DFT results

At the r²SCAN+rVV10 level, monoclinic Y5SnS5 (C2/m) shows an imaginary dielectric function ε2 (interband only) at 0.5 eV of 6.4, an imaginary dielectric function ε2 (interband only) at 0.75 eV of 3.5, an imaginary dielectric function ε2 (interband only) at 1 eV of 2.4, an imaginary dielectric function ε2 (interband only) at 1.25 eV of 3.0, an imaginary dielectric function ε2 (interband only) at 1.5 eV of 4.6 and an imaginary dielectric function ε2 (interband only) at 2 eV of 6.3.

According to DFT-r2SCAN, orthorhombic Sr2PtCuGa4 (Amm2) has an imaginary dielectric function ε2 (interband only) at 3 eV of 11 and an imaginary dielectric function ε2 (interband only) at 5 eV of 5.0.

At the DFT-r2SCAN level, orthorhombic LaInAl (Immm) shows an imaginary dielectric function ε2 (interband only) at 3 eV of 14 and an imaginary dielectric function ε2 (interband only) at 5 eV of 9.2.

At the DFT-r2SCAN level, tetragonal HoFe2Si2 (I4/mmm) shows an imaginary dielectric function ε2 (interband only) at 0.5 eV of 40, an imaginary dielectric function ε2 (interband only) at 0.75 eV of 32, an imaginary dielectric function ε2 (interband only) at 1 eV of 26, an imaginary dielectric function ε2 (interband only) at 1.25 eV of 22, an imaginary dielectric function ε2 (interband only) at 1.5 eV of 20 and an imaginary dielectric function ε2 (interband only) at 2 eV of 15.

According to DFT-r2SCAN, tetragonal ScIrGaAl4 (P4/mmm) has an imaginary dielectric function ε2 (interband only) at 0.5 eV of 30, an imaginary dielectric function ε2 (interband only) at 0.75 eV of 24, an imaginary dielectric function ε2 (interband only) at 1 eV of 22, an imaginary dielectric function ε2 (interband only) at 1.25 eV of 21, an imaginary dielectric function ε2 (interband only) at 1.5 eV of 19 and an imaginary dielectric function ε2 (interband only) at 2 eV of 19.

At the DFT-r2SCAN level, monoclinic Mg3Zn2As4 (C2/m) shows an imaginary dielectric function ε2 (interband only) at 0.5 eV of 4.9, an imaginary dielectric function ε2 (interband only) at 0.75 eV of 2.5, an imaginary dielectric function ε2 (interband only) at 1 eV of 2.6, an imaginary dielectric function ε2 (interband only) at 1.25 eV of 2.3, an imaginary dielectric function ε2 (interband only) at 1.5 eV of 2.7 and an imaginary dielectric function ε2 (interband only) at 2 eV of 4.2.

According to DFT-r2SCAN, monoclinic Zr6As2N (C2/m) has an imaginary dielectric function ε2 (interband only) at 3 eV of 13 and an imaginary dielectric function ε2 (interband only) at 5 eV of 10.

At the DFT-r2SCAN level, Y3PtAg2 (P-3m1) shows an imaginary dielectric function ε2 (interband only) at 0.5 eV of 99, an imaginary dielectric function ε2 (interband only) at 0.75 eV of 48, an imaginary dielectric function ε2 (interband only) at 1 eV of 30, an imaginary dielectric function ε2 (interband only) at 1.25 eV of 16, an imaginary dielectric function ε2 (interband only) at 1.5 eV of 8.3 and an imaginary dielectric function ε2 (interband only) at 2 eV of 6.0.

According to DFT-r2SCAN, Pd2Au8Sn (C2/m) has an imaginary dielectric function ε2 (interband only) at 3 eV of 9.1 and an imaginary dielectric function ε2 (interband only) at 5 eV of 5.7.

At the DFT-r2SCAN level, monoclinic Ca3Pd4Sn2 (C2/m) shows an imaginary dielectric function ε2 (interband only) at 0.5 eV of 62, an imaginary dielectric function ε2 (interband only) at 0.75 eV of 31, an imaginary dielectric function ε2 (interband only) at 1 eV of 20, an imaginary dielectric function ε2 (interband only) at 1.25 eV of 27, an imaginary dielectric function ε2 (interband only) at 1.5 eV of 16 and an imaginary dielectric function ε2 (interband only) at 2 eV of 8.5.

At the DFT-r2SCAN level, hexagonal ordered Sr0.5Ca0.5GaSi (P6_3/mmc) shows an imaginary dielectric function ε2 (interband only) at 3 eV of 12 and an imaginary dielectric function ε2 (interband only) at 5 eV of 7.3.

At the DFT-r2SCAN level, hexagonal ScHf5Zr3 (P6_3/mcm) shows an imaginary dielectric function ε2 (interband only) at 0.5 eV of 92, an imaginary dielectric function ε2 (interband only) at 0.75 eV of 57, an imaginary dielectric function ε2 (interband only) at 1 eV of 40, an imaginary dielectric function ε2 (interband only) at 1.25 eV of 28, an imaginary dielectric function ε2 (interband only) at 1.5 eV of 23 and an imaginary dielectric function ε2 (interband only) at 2 eV of 20.